Calculated properties

Compound & Symmetry & System & Functional & Remark & Result \\
\hline
As2 Fr4 Zn1 & R-3m, no. 166 & cell parameters taken from Fr$_4$ZnP$_2$ & HISS+SOC & - & computed E$_{gap}$ 1.05 eV \\
Ba3 O7 Ru2 & I4/mmm, no. 139 & - & r2SCAN & - & magnetisation μ$_{0M}$ 0.28 T; spin polarisation at the Fermi level -77 % \\
YLuLa2O6 & P-3m1 & - & r2SCAN & doubtful & direction-averaged hole mass m$_h$ (harmonic mean) 4.387 m0 \\
F6 Fe2 Mn1 & P4$_2$/mnm, no. 136 & - & r2SCAN+U shifted to the HSE06 gap & - & RI (long-wavelength limit) 1.54; ε$_∞$ 2.36; n(589 nm) 1.55; long-wavelength birefringence 0.009; Δn(589 nm) 0.009; Abbe number (ν$_d$) 55 \\
LiUBr5 & C2/c & - & r2SCAN+U & - & effective valence band density of states (300 K) 2e+20 per cm³; valence-band separation E$_{v1}$ − E$_{v2}$ within the VBM spin channel 0.00 eV; absolute energy difference between the majority- and minority-spin VBMs 0.64 eV \\
Au1 Sc1 Sn1 Te3 & P2$_1$/m, no. 11 & - & HSE06 & - & computed E$_{gap}$ 0.67 eV \\
Ca1 F6 Sn2 & P-1, no. 2 & F vacancy defect, crystallographic site 2i, (x, y, z) = (0.14, 0.92, 0.4) & r2SCAN+rVV10 with HSE06 band edges & - & E$_{ZPL}$ (hole capture, initial charge 0) 2.99 eV; relaxation energy for hole capture in charge state 0 1.31 eV; average phonon energy for hole capture in charge state 0 26 meV; lower limit on the Huang–Rhys factor for hole capture by a center of charge 0 50.4; ΔE$_b$ (classical, nonradiative hole capture, q = 0) 0.54 eV; free-to-bound emission peak (radiative hole capture, initial q = 0) 1.68 eV \\
Al8 Au1 Rh2 & C2/m, no. 12 & - & r2SCAN & - & reflectance dip wavelength 610 nm; reflectance at the dip minimum 52 % \\
Ac1 Cd1 Cr2 O8 & I-4m2, no. 119 & - & r2SCAN+U & - & computed E$_g$^dir 0.40 eV; computed E$_g$^SOC 0.28 eV \\
Li1 Mn1 O7 P2 & C2, no. 5 & - & r2SCAN+U & - & Mn 3d orbital occupancy per atom 4.8; Mn 3d-band center vs. VBM (occupied states) -3.45 eV; P 3p orbital occupancy per atom 1.1; P 3p-band center vs. VBM (occupied states) -5.91 eV; O 2p orbital occupancy per atom 5.1; O 2p-band center vs. VBM (occupied states) -3.44 eV \\
Au1 La1 Mg1 Si2 & I-4m2, no. 119 & - & r2SCAN & - & shortest Si–Si distance 2.35 Å; Au–Si nearest-neighbor distance 2.63 Å; Mg–Si nearest-neighbor distance 2.63 Å; La–Si nearest-neighbor distance 3.26 Å \\
K2ZnCr4O14·2H2O & P-1 & - & r2SCAN + SOC & - & r²SCAN bandgap including SOC 2.89 eV \\
Bi2 O9 Sr4 & P2$_1$/c, no. 14 & - & r2SCAN & - & Bi 6s orbital occupancy per atom 1.0; Bi 6s-band center vs. VBM (occupied states) -8.15 eV; Bi 6p orbital occupancy per atom 1.1; Bi 6p-band center vs. VBM (occupied states) -3.32 eV; O 2p orbital occupancy per atom 5.1; O 2p-band center vs. VBM (occupied states) -1.27 eV \\
Al1 Ge1 O4 Tl1 & P31c, no. 159 & - & HSE06 & - & computed E$_g$^dir 5.29 eV; computed E$_g$^SOC 5.05 eV; computed minimum direct band gap with spin-orbit coupling 5.10 eV \\
Br1 Cd2 F1 O1 & C2/m, no. 12 & - & r2SCAN & - & Cd 4d orbital occupancy per atom 10; Cd 4d-band center vs. VBM (occupied states) -6.55 eV; O 2p orbital occupancy per atom 5.3; O 2p-band center vs. VBM (occupied states) -1.17 eV; Br 4p orbital occupancy per atom 5.6; Br 4p-band center vs. VBM (occupied states) -2.02 eV \\
Cr3FeAl2 & P4mm & - & r2SCAN & - & g(E$_F$) 0.40 per eV per atom \\
KNaCdTe2 & I-4m2 & - & r2SCAN & - & electron effective mass m* 0.18 m0 \\
Cl1 Fe2 O4 P1 & C2/c, no. 15 & - & r2SCAN+U & - & density of states effective mass for electrons 10 m0; N$_C$ (300 K) 8.2e+20 per cm³; energy distance to the next-lowest conduction band with the same spin orientation 0.12 eV; opposite-spin CB edge relative to the overall CB minimum 0.08 eV; effective mass (holes) 35 m0; density of states effective mass of holes 9.4 m0 \\
VO(PO4) & P4/n & at 300 K & r2SCAN+rVV10 & - & v$_{median}$ of heat carriers along the axis of smallest κ 2.0 km s⁻¹; median relaxation time τ of the heat carriers in the most thermally resistive direction 9.4 ps \\
O7 Rh2 Sr2 & Fd-3m, no. 227 & - & r2SCAN & - & mean Rh spin moment together with the spin it induces in its surroundings 2 Bohr magnetons \\
Ag1 Pa1 S4 Sr1 & Imma, no. 74 & - & r2SCAN+rVV10 & - & energy above the hull (EAH) 27 meV/atom; crystal binding energy relative to isolated atoms 5.08 eV atom⁻¹; density 5.40 g/cc; formation enthalpy with spin-orbit coupling -1.614 eV atom⁻¹ \\
C$_7$H$_8$AuBrN$_2$ & P-1, no. 2 & - & r2SCAN+rVV10 & - & N 2p orbital occupancy per atom 3.0; N 2p-band center vs. VBM (occupied states) -5.89 eV; H 1s orbital occupancy per atom 0.6; H 1s-band center vs. VBM (occupied states) -6.24 eV; Au 5d orbital occupancy per atom 9.5; Au 5d-band center vs. VBM (occupied states) -2.14 eV \\
TiMnRhGe & F-43m & - & r2SCAN & - & incompressibility 223 GPa \\
Ge1 Hg1 K2 Se4 & I-42m, no. 121 & - & r2SCAN+rVV10 & - & elastic stiffness C11 44.9 GPa; elastic stiffness C12 15.6 GPa; elastic stiffness C13 12.3 GPa; elastic stiffness C33 76.9 GPa; elastic stiffness C44 10.8 GPa; elastic stiffness C66 12.7 GPa \\
Co1 In2 Pd1 Ti2 Zn2 & P-4m2, no. 115 & - & HSE06 & - & D(E) averaged from about 0.2 eV below to about 0.2 eV above E$_F$ 0.246 states/eV per atom \\
Ba2SrBi2 & P4/mbm & - & r2SCAN+rVV10 & - & mean Bader charge on barium atoms 1.19 e; mean Bader charge on strontium atoms 1.28 e; mean Bader charge on bismuth atoms -1.83 e \\
Ni2 Si3 & P6$_3$/mmc, no. 194 & - & r2SCAN & - & elastic stiffness C11 255 GPa; elastic stiffness C12 180 GPa; elastic stiffness C13 82.5 GPa; elastic stiffness C33 354 GPa; elastic stiffness C44 95.6 GPa \\
NiMoO$_4$·H$_2$O & C2/c, no. 15 & - & r2SCAN+U & - & mean Bader basin volume V$_{Bader}$ of Ni 9.0 Å³; mean Bader basin volume V$_{Bader}$ of Mo 10.8 Å³; mean Bader basin volume V$_{Bader}$ of O 16.0 Å³; mean Bader basin volume V$_{Bader}$ of H 1.9 Å³ \\
orthorhombic GeS2 & Fdd2 & holes & HSE06 + SOC & The holes are so heavy that they may hop rather than move in bands, which the calculation assumes & Seebeck coefficient at 600 K and a carrier concentration of 1e+18 cm⁻³ 822 μV/K; Seebeck coefficient at 600 K and a carrier concentration of 1e+19 cm⁻³ 624 μV/K; Seebeck coefficient at 600 K and a carrier concentration of 1e+20 cm⁻³ 425 μV/K; Seebeck coefficient at 600 K and a carrier concentration of 1e+21 cm⁻³ 227 μV/K \\
wurtzite GaN & P6$_3$mc, no. 186 & Co incorporated on the Ga sublattice & HSE06 & - & 300 K emission peak width (FWHM) for capture of a CBM electron by the 0 charge state 0.48 eV \\
P2 S6 Zn2 & C2/m, no. 12 & Zn vacancy defect & r2SCAN+rVV10 with HSE06 band edges & - & (0/−2) thermodynamic transition level above the valence band edge 0.44 eV; (0/−2) thermodynamic transition level below the conduction band edge 2.74 eV \\
Tl2TiGe3O9 & P63/m & - & r2SCAN & - & effective hole mass parallel to the ab plane 0.94 m0; hole effective mass along c 3.1 m0 \\